DFT results

Within DFT (r2SCAN), Sn₂Bi₂Te₅ (space group Cm) is found to have a unit cell volume (Z = 2) of 638.4 Å³.
Within DFT (r2SCAN), HfZn₂ (space group P6₃/mmc) is found to have a unit cell volume of 99.36 Å³ and a number of formula units Z of 2.
Mg₆SnSb (space group Amm2) was studied in DFT (LDA), where its cell volume V equals 367.5 Å³ and its number of atoms in the cell equals 16.
Within DFT (r2SCAN), Sr4ZnIn (space group P4/mmm) is found to have a unit-cell volume of 235.1 Å³, a number of atoms in the cell of 6 and a volume per atom of 39.18 Å³.
Within PET-OMAD-S (machine-learned potential), Cd₂AsH (space group P4/mmm) is found to have a volume of the unit cell (4 atoms) of 71.20 Å³.
MnCu (space group Pnma) was studied in DFT (r2SCAN), where its volume of the conventional unit cell (Z = 4) equals 103.3 Å³.
RbInTe₂ (space group I4/mcm) was studied in r²SCAN+rVV10, where its unit-cell volume equals 577.9 Å³, its number of atoms in the cell equals 16 and its volume per atom equals 36.12 Å³.
Within DFT (PBE), SiGe₂N₄ (space group P2₁/m) is found to have a unit cell volume of 167.9 Å³ and a number of formula units Z of 2.
Within DFT (r2SCAN), ZrHgH₂ (space group R3̄m) is found to have a unit cell volume (hexagonal axes, 12 atoms) of 152.6 Å³ and a volume per atom of 12.72 Å³.
Within DFT (PBE), ScNi₄Ga₈ (space group I4/mmm) is found to have a unit-cell volume (26 atoms) of 372.1 Å³ and a volume per atom of 14.31 Å³.
LaTcRuSi₂ (space group I4̄m2) was studied in DFT (r2SCAN), where its unit cell volume (10 atoms) equals 182.2 Å³.
Within hybrid DFT (HSE06), CdHfZn (space group I4mm) is found to have a unit cell volume (6 atoms) of 114.6 Å³.
CuGa₃O₅ (space group P2₁/m) was studied in r²SCAN+U+rVV10, where its unit-cell volume (Z = 4) equals 384.5 Å³.
Within r²SCAN+rVV10, lithium trisilicate (space group Pbcm) is found to have a unit cell volume of 565.9 Å³, a number of atoms in the cell of 48 and a volume per atom of 11.79 Å³.
Within SevenNet-l3i5 (machine-learned potential), La₂LuAlO₆ (space group R3̄) is found to have a unit cell volume (hexagonal axes) of 387.5 Å³, a number of atoms in the cell of 30 and a volume per atom of 12.92 Å³.
Within HSE06+D3, LuHTeSe (space group Pm) is found to have a volume of the unit cell of 211.8 Å³ and a number of atoms in the cell of 8.
AgCu₂PS₄ (space group Pmn2₁) was studied in DFT (r2SCAN), where its volume of the conventional unit cell equals 295.5 Å³ and its number of atoms in the cell equals 16.
Within DFT (r2SCAN), AcIrGaSn₂ (space group P4/nmm) is found to have a unit cell volume of 242.1 Å³ and a number of formula units Z of 2.
Ag₂Ga₂SeTe₃ (space group C2) was studied in hybrid DFT (HSE06), where its cell volume V equals 470.1 Å³ and its number of formula units Z equals 2.
Mg₄Sb₂N (space group I4/mmm) was studied in DFT (PBEsol), where its unit cell volume (14 atoms) equals 268.5 Å³.
Y₂V₂Si₃O₁₂ (space group I4₁/acd) was studied in r²SCAN+U+rVV10, where its unit cell volume equals 1710 Å³ and its number of atoms in the cell equals 152.
marcasite-type OsP2 (space group Pnnm) was studied in revPBE+D3, where its unit-cell volume (Z = 2) equals 85.92 Å³ and its volume per atom equals 14.32 Å³.
Within r²SCAN+rVV10, GaMoSbSe5 (space group P1) is found to have a unit-cell volume of 1612 Å³, a number of atoms in the cell of 64 and a volume per atom of 25.18 Å³.
Within PBE+D3(BJ), Zr2Br7Cl (space group P1) is found to have a unit cell volume of 318.8 Å³ and a number of atoms in the cell of 10.
Within SOGGA, YCoSi (space group P4/nmm) is found to have a cell volume V of 100.3 Å³ and a number of atoms in the cell of 6.
Zn5S2SeTe2 (space group I-4m2) was studied in PET-OMat-S+D3(BJ) (machine-learned potential), where its unit cell volume equals 468.1 Å³ and its number of formula units Z equals 2.
Within DFT (r2SCAN), palladium tetrafluoride (space group I4₁md) is found to have a unit cell volume (Z = 4) of 250.4 Å³.
Pb2Ge3C (space group Cm) was studied in r²SCAN+rVV10+SOC, where its unit-cell volume equals 282.5 Å³ and its number of formula units Z equals 2.
thallium lead iodide (space group Cmcm) was studied in revPBE, where its volume of the unit cell equals 946.0 Å³, its number of formula units Z equals 4 and its volume per atom equals 47.30 Å³.
Within SevenNet-0 (machine-learned potential), CrRh₃ (space group Pm3̄m) is found to have a unit-cell volume (4 atoms) of 55.28 Å³.
Mo₂RhNi (space group P4/mmm) was studied in OFR2, where its volume of the conventional unit cell equals 54.40 Å³ and its number of formula units Z equals 1.
Ag₂BO₂F (space group Cmcm) was studied in DFT (r2SCAN), where its volume of the conventional unit cell equals 360.5 Å³, its number of atoms in the cell equals 24 and its volume per atom equals 15.02 Å³.